First-principles data

- chalcopyrite ZnGeSb2, +3% equibiaxial strain in (001): DFT-HSE06 E_strained − E_unstrained 14.12 meV per atom, half-trace of the in-plane stress tensor (compression negative) 2.519 GPa
- rhombohedral NaCl3 (sodium trichloride) (space group R-3m, rhombohedral), under uniaxial strain of +1% in the [1-100] direction: PET-OMat-S (machine-learned potential) E_strained − E_unstrained 0.039 meV per atom, uniaxial tensile stress (negative in compression) 0.048 GPa
- tetragonal YZrIr2Al (space group I-4m2, tetragonal), under uniaxial strain of +2.4% in the [001] direction: HSEsol+SOC (remark: doubtful) E_strained − E_unstrained 5.356 meV per atom
- tetragonal ScPb2TaO6 (space group P4/mbm, tetragonal), -3% strain along [100], no Poisson relaxation: SevenNet-0 (machine-learned potential) E_strained − E_unstrained 9.971 meV per atom, uniaxial tensile stress (negative in compression) -7.984 GPa
- YNbO4 (space group I41/amd), +3% shear strain between [100] and [001]: DFT-r2SCAN E_strained − E_unstrained 1.352 meV per atom, shear stress σ_s 0.986 GPa
- tetragonal Zn2SnGeP4 (space group I-4, tetragonal), shear strain of +2.4% between the [100] and [001] directions: PET-OMat-S+D3(BJ) (machine-learned potential) E_strained − E_unstrained 2.337 meV per atom, shear stress σ_s 1.461 GPa
- tetragonal Ra2AuInO4 (space group P4/mmm, tetragonal), +1.5% equibiaxial strain in (110): DFT-r2SCAN E_strained − E_unstrained 4.835 meV per atom, half-trace of the in-plane stress tensor (compression negative) 2.618 GPa
- zinc-blende ZnSe (space group F-43m, cubic), +3% strain along [111], no Poisson relaxation: Stillinger-Weber (force field) E_strained − E_unstrained 6.927 meV per atom, uniaxial tensile stress (negative in compression) 3.344 GPa
- tetragonal Sr4SnTe5 (space group I4/mmm, tetragonal), under uniaxial strain of +1.5% in the [001] direction: WC E_strained − E_unstrained 2.265 meV per atom, uniaxial tensile stress (negative in compression) 1.312 GPa
- rhombohedral AlBP2 (space group R3m, rhombohedral), +2% strain along [0001], no Poisson relaxation: DFT-PBEsol E_strained − E_unstrained 5.363 meV per atom, uniaxial tensile stress (negative in compression) 5.373 GPa
- hexagonal Te2Se (space group P6_3mc, hexagonal), +3% strain along [0001], no Poisson relaxation: MACE-MPA-0+D3(BJ) (machine-learned potential) (remark: doubtful: it relaxed to a cell whose proportions differ from the given one's by over 8%) E_strained − E_unstrained 2.607 meV per atom, uniaxial tensile stress (negative in compression) 0.915 GPa
- trigonal B2NP (space group P3m1, trigonal), +1.5% equibiaxial strain in (11-20): DFT-PBEsol E_strained − E_unstrained 6.941 meV per atom, half-trace of the in-plane stress tensor (compression negative) 8.354 GPa
- orthorhombic SiTe (silicon monotelluride) (space group Cmc2_1, orthorhombic), -1% equibiaxial strain in (010): rev-vdW-DF2 E_strained − E_unstrained 1.528 meV per atom, half-trace of the in-plane stress tensor (compression negative) -0.883 GPa
- In3S4 (space group Cmmm), -1% uniaxial strain along [010]: DFT-PBEsol (remark: doubtful) E_strained − E_unstrained 0.702 meV per atom
- triclinic LaYO4 (space group P1, triclinic), +4.5% equibiaxial strain in (010): DFT-r2SCAN E_strained − E_unstrained 30.21 meV per atom, half-trace of the in-plane stress tensor (compression negative) 6.846 GPa
- cubic KSrRhH6 (space group F-43m, cubic), +3% biaxial strain in (110), no Poisson relaxation: DFT-r2SCAN E_strained − E_unstrained 5.773 meV per atom, half-trace of the in-plane stress tensor (compression negative) 2.241 GPa
- trigonal BaZnO2 (barium zincate) (space group P3_121, trigonal), under uniaxial strain of -2.4% in the [0001] direction: DFT-PBEsol E_strained − E_unstrained 2.596 meV per atom, uniaxial tensile stress (negative in compression) -2.110 GPa
- monoclinic GaAlBiSb (space group Cc, monoclinic), shear strain of +1.5% between the [001] and [010] directions: DFT-PBEsol E_strained − E_unstrained 0.556 meV per atom, shear stress σ_s 0.408 GPa
- monoclinic MgPb2SnS4 (space group P2/m, monoclinic), under uniaxial strain of +2.4% in the [100] direction: SCAN+rVV10 E_strained − E_unstrained 2.532 meV per atom, uniaxial tensile stress (negative in compression) 1.525 GPa
- rhombohedral ZnSiN2 (zinc silicon nitride) (space group R-3m, rhombohedral), under uniaxial strain of +1.5% in the [0001] direction: DFT-PBEsol E_strained − E_unstrained 2.522 meV per atom, uniaxial tensile stress (negative in compression) 6.913 GPa
- hexagonal La3CuSnSe7 (space group P6_3, hexagonal), under uniaxial strain of -1.5% in the [11-20] direction: DFT-r2SCAN E_strained − E_unstrained 1.084 meV per atom, uniaxial tensile stress (negative in compression) -0.886 GPa
- corundum-type V2O3 (space group R-3c), +2.25% shear strain between [0001] and [11-20]: PET-OMat-S (machine-learned potential) E_strained − E_unstrained 1.331 meV per atom, shear stress σ_s 1.736 GPa
- Pb3MgS4 (space group P4/mmm), +2% biaxial strain in the (001) plane: DFT-PBEsol E_strained − E_unstrained 8.686 meV per atom, half-trace of the in-plane stress tensor (compression negative) 2.772 GPa
- rhombohedral MgGeN2 (magnesium germanium nitride) (space group R3m, rhombohedral), under uniaxial strain of -0.5% in the [0001] direction: rev-vdW-DF2 E_strained − E_unstrained 0.292 meV per atom, uniaxial tensile stress (negative in compression) -1.415 GPa